Simulation summary

| Compound | Symmetry | Method | Remark | Result |
|---|---|---|---|---|
| MnN<sub>2</sub>O<sub>2</sub> | P-3m1 | rev-vdW-DF2 | - | unit-cell volume (5 atoms) 61.74 Å³ |
| MoZrSi | P-62m | MACE-MPA-0 (machine-learned potential) | - | volume of the conventional unit cell 151.4 Å³; number of atoms in the cell 9; volume per atom 16.82 Å³ |
| ordered W<sub>0.5</sub>Mo<sub>0.5</sub>Si | P2<sub>1</sub>/m | r²SCAN+SOC | - | unit-cell volume 112.2 Å³; number of atoms in the cell 8; volume per atom 14.03 Å³ |
| MnZn3 | Pm-3m | r²SCAN | not the ground state; doubtful | cell volume V 55.71 Å³; number of formula units Z 1 |